DFT-r2SCAN gives SrLaRh₂Ga₄ (space group Amm2, #38) an interband contribution to ε2 at 0.5 eV of 73, an interband contribution to ε2 at 0.75 eV of 45, an interband contribution to ε2 at 1 eV of 30, an interband contribution to ε2 at 1.25 eV of 28, an interband contribution to ε2 at 1.5 eV of 22 and an interband contribution to ε2 at 2 eV of 13. DFT-r2SCAN gives Zr3NiPdAuAl3 (space group P-6) an interband contribution to ε2 at 3 eV of 13 and an interband contribution to ε2 at 5 eV of 9.1. r2SCAN+rVV10 gives BaCuBi (space group P-6m2, #187) an interband contribution to ε2 at 3 eV of 11 and an interband contribution to ε2 at 5 eV of 7.0. DFT-r2SCAN gives Sc₄Ir₂PdZn (space group R-3m, #166) an interband contribution to ε2 at 3 eV of 7.9 and an interband contribution to ε2 at 5 eV of 14. DFT-r2SCAN predicts that Rh₃ZnIn₃ (space group R-3m, #166) has an interband contribution to ε2 at 3 eV of 6.6 and an interband contribution to ε2 at 5 eV of 7.2. DFT-r2SCAN gives Sc₂CuAl₉ (space group P4/mmm, #123) an interband contribution to ε2 at 0.5 eV of 72, an interband contribution to ε2 at 0.75 eV of 56, an interband contribution to ε2 at 1 eV of 46, an interband contribution to ε2 at 1.25 eV of 44, an interband contribution to ε2 at 1.5 eV of 57 and an interband contribution to ε2 at 2 eV of 36. DFT-r2SCAN gives Ni₂RhGe (space group P4/mmm, #123) an interband contribution to ε2 at 3 eV of 13 and an interband contribution to ε2 at 5 eV of 7.6. DFT-r2SCAN predicts that erbium monosilicide (ErSi) (space group Pnma, #62) has an interband contribution to ε2 at 3 eV of 15 and an interband contribution to ε2 at 5 eV of 10. DFT-r2SCAN gives HfZrTi (space group P6₃/mmc, #194) an interband contribution to ε2 at 0.5 eV of 82, an interband contribution to ε2 at 0.75 eV of 56, an interband contribution to ε2 at 1 eV of 40, an interband contribution to ε2 at 1.25 eV of 31, an interband contribution to ε2 at 1.5 eV of 28 and an interband contribution to ε2 at 2 eV of 26. DFT-r2SCAN predicts that HfZrPt (space group Pnma) has an interband contribution to ε2 at 3 eV of 13 and an interband contribution to ε2 at 5 eV of 13. DFT-r2SCAN predicts that PdPtAgIn (space group F-43m, #216) has an interband contribution to ε2 at 0.5 eV of 62, an interband contribution to ε2 at 0.75 eV of 16, an interband contribution to ε2 at 1 eV of 6.9, an interband contribution to ε2 at 1.25 eV of 5.6, an interband contribution to ε2 at 1.5 eV of 8.4 and an interband contribution to ε2 at 2 eV of 10. DFT-r2SCAN gives BaMg₅Al₂ (space group Immm, #71) an interband contribution to ε2 at 0.5 eV of 36, an interband contribution to ε2 at 0.75 eV of 26, an interband contribution to ε2 at 1 eV of 16, an interband contribution to ε2 at 1.25 eV of 28, an interband contribution to ε2 at 1.5 eV of 36 and an interband contribution to ε2 at 2 eV of 29.